Simulation summary

r2SCAN run on Ag3 Cu4 Pt1 [Pmm2] finished: unit cell volume = 113.5 Å³, number of atoms in the cell = 8, volume per atom = 14.19 Å³
PET-MAD-S 1.6 (machine-learned potential) run on MgPd5Cu2 [I4/mmm] finished: unit cell volume (16 atoms) = 227.4 Å³
MS2 run on rock-salt CaSe finished: unit-cell volume = 207.6 Å³, number of formula units Z = 4
MACE-MPA-0 (machine-learned potential) run on N1 Ta1 Ti1 [P4/nmm] finished: volume of the unit cell = 76.39 Å³, number of formula units Z = 2, volume per atom = 12.73 Å³
r2SCAN run on Ni4 Y3 [Immm] finished: volume of the conventional unit cell (14 atoms) = 263.3 Å³
r2SCAN run on ZrTa2 [P-3m1] finished: cell volume V = 175.0 Å³, number of atoms in the cell = 9
r2SCAN run on N4 Ti5 [P-1] finished: volume of the unit cell (Z = 2) = 189.0 Å³
HSE06+D3(BJ) run on 1T-PdS2 [P-3m1] finished: unit cell volume = 48.39 Å³, number of formula units Z = 1
PBE0-1/3 run on Al1 O4 V1 [F-43m] finished: unit cell volume = 493.2 Å³, number of atoms in the cell = 24
r2SCAN+rVV10 run on B1 N1 [P-6m2] finished: unit cell volume = 34.97 Å³, number of atoms in the cell = 4
r2SCAN run on Ag1 I4 In1 [I-4] finished: cell volume (Z = 2) = 518.3 Å³
r2SCAN+rVV10 run on Au1 Se3 Tl1 [C2/c] finished: unit cell volume = 543.6 Å³, number of atoms in the cell = 20, volume per atom = 27.18 Å³
PBEsol run on 4H-ZnS [P63mc] finished: unit-cell volume = 153.7 Å³, number of atoms in the cell = 8
LDA run on Ge2 Pb1 Si8 Sn1 [P1] finished: conventional cell volume (12 atoms) = 263.9 Å³
MACE-MPA-0 (machine-learned potential) run on Nb1 P1 [I41md] finished: unit cell volume (Z = 4) = 124.3 Å³, volume per atom = 15.54 Å³
r2SCAN run on As2 Cd1 Si20 [P-3m1] finished: unit cell volume (Z = 1) = 492.0 Å³, volume per atom = 21.39 Å³